Calculated properties

Q: What does r²SCAN give for a zinc dopant on a gallium site complexed with a gallium-site vacancy in alpha-GaN (remark: Zn_Ga–v_Ga(-4) may not be converged; Zn_Ga–v_Ga can rearrange into a lower defect)?
A: The minimum energy found with respect to the nearest pair for charge -4 and defect–defect distance 4.5 Å is -0.62 eV.